Calculated properties

Within hybrid DFT (HSE06), Zn2AsI (space group I-42d) is found to have a calculated min. direct gap of 2.30 eV, a calculated SOC-corrected band gap of 2.10 eV and a calculated E_g^dir (with SOC) of 2.10 eV.

Within hybrid DFT (HSE06), orthorhombic O8 Rb1 Sb1 V2 (space group Pnma) is found to have a calculated min. direct gap of 4.66 eV, a calculated SOC-corrected band gap of 4.57 eV and a calculated E_g^dir (with SOC) of 4.66 eV.

Within hybrid DFT (HSE06), monoclinic B1 Cs3 P2 (space group C2/c) is found to have a calculated min. direct gap of 2.51 eV and a calculated SOC-corrected band gap of 2.41 eV.

rhombohedral Ba3 La4 O9 (space group R3) was studied in hybrid DFT (HSE06), where its calculated min. direct gap equals 4.40 eV, its calculated density equals 5.87 g cm⁻³ and its E_hull (compound itself excluded from the hull) equals 47 meV atom⁻¹.

Within GW (G0W0@HSE06), tetragonal Ag1 B1 Hg2 Se4 (space group I-4) is found to have a calculated min. direct gap of 0.84 eV, a Z_VBM of 0.75 and a quasiparticle weight at the conduction band minimum of 0.78.

Within hybrid DFT (HSE06), rhombohedral Br6 Mn1 Np1 (space group R-3) is found to have a calculated min. direct gap of 2.48 eV.

Within hybrid DFT (HSE06), triclinic ordered CaZr0.5Ti0.5GeO5 (space group P-1) is found to have a calculated min. direct gap of 5.08 eV and a calculated SOC-corrected band gap of 4.93 eV.

Within hybrid DFT (HSE06), La2Ag2O2SeS (space group P4mm) is found to have a calculated min. direct gap of 2.24 eV and a calculated SOC-corrected band gap of 2.18 eV.

trigonal Bi2 Pb2 S3 Se2 (space group P-3m1) was studied in hybrid DFT (HSE06), where its calculated min. direct gap equals 0.89 eV, its calculated SOC-corrected band gap equals 0.29 eV and its calculated E_g^dir (with SOC) equals 0.29 eV.

Within DFT (r2SCAN), rhombohedral Hf1 Na3 O8 Sc3 (space group R-3m) is found to have a calculated min. direct gap of 4.60 eV and a calculated SOC-corrected band gap of 4.55 eV.

Within hybrid DFT (HSE06), CdAs2 (space group I4122) is found to have a calculated min. direct gap of 1.50 eV and a calculated SOC-corrected band gap of 0.93 eV. Measurements on it find a band gap of 1.0 eV (approximate value, crystalline).

trigonal Al1 O6 Pb1 Sb1 (space group P-31c) was studied in hybrid DFT (HSE06), where its calculated min. direct gap equals 2.01 eV, its calculated SOC-corrected band gap equals 1.96 eV and its calculated E_g^dir (with SOC) equals 2.04 eV.